Calculations on Sn5Sb6 in R-3m with DFT (r2SCAN) yield a total magnetic moment per atom of 0.00 μ_B/atom.

Calculations on Ba5Au2 in C2/c with DFT (r2SCAN) yield a worst-axis ρ_0λ of 47.2 ×10⁻¹⁶ Ω m² and a degree of spin polarization of the current of 4 %.

Calculations on Li2SnF6 in P321 (+2% biaxial strain in the (10-10) plane) with DFT (PBEsol) yield a cell volume per atom of 11.8 Å^3/atom.

Calculations on Ca3Ce2NpN6 in C2/m with DFT (r2SCAN) yield a ΔE_hull of 0.0 meV atom⁻¹, a cohesive energy (E_coh) of 5.46 eV/atom, a crystallographic density D_x of 6.41 g cm⁻³ and an energy of formation including the spin-orbit interaction of -1.530 eV/atom.

Calculations on Fd-3m MgAl2O4(100) on Pm-3m RbMnF3(100) with r2SCAN+rVV10 yield a shortest distance across the interface of 1.76 Å.

Calculations on Ra2FeTaO6 in Fm-3m with r2SCAN+U yield a calculated smallest direct band-gap energy E_g,dir of 2.32 eV and a calculated SOC-corrected band gap of 2.19 eV.

Calculations on YCo3Ga2 in Cmmm with DFT (r2SCAN) yield an average Bader volume of Y of 15.2 Å3, an average Bader volume of Co of 15.1 Å3 and an average Bader volume of Ga of 14.6 Å3.

Calculations on TaW2S4 in C2/m with RPA@PBEsol (remark: doubtful: it includes the strain energy of another functional's geometry) yield a formation energy from the elements of -0.72 eV/atom.

With r2SCAN+rVV10, we obtain for CsCaI2Cl in P4/mmm an average Bader volume of Cs of 42.8 Å3, an average Bader volume of Ca of 13.6 Å3, an average Bader volume of I of 54.4 Å3 and an average Bader volume of Cl of 37.4 Å3.

With r2SCAN+rVV10, we obtain for In(101) on VN(001) (rock salt structure) a work of separation W_sep of 0.99 J m-2, a work of adhesion (lesser of the work of separation and twice the metal surface energy) of 0.99 J m-2, a θ_c of 24 degrees and an interfacial separation of 2.66 Å.

With r2SCAN+rVV10, we obtain for TlAgThCl6 in P-31c a ΔE_hull of 72 meV atom⁻¹, a cohesive energy (E_coh) of 4.00 eV/atom, a crystallographic density D_x of 4.39 g cm⁻³ and an energy of formation including the spin-orbit interaction of -1.787 eV/atom.

With DFT (r2SCAN), we obtain for ZnBe3Te4 in I-42m a crystallographic density D_x of 5.21 g cm⁻³, a signed distance to the hull of all other phases (positive above) of 10 meV atom⁻¹ and a cohesive energy (E_coh) of 3.22 eV/atom.